Calculated properties

According to HSE06, NaLi₂TlI₄ (sodium lithium thallium iodide) [Cmmm, orthorhombic] (remark: doubtful: it includes the strain energy of another functional's geometry) has an energy of mixing ΔE_mix (reference states: Na₃TlI₄ and Li₃TlI₄, both in space group Cmmm) of 28.56 meV per atom.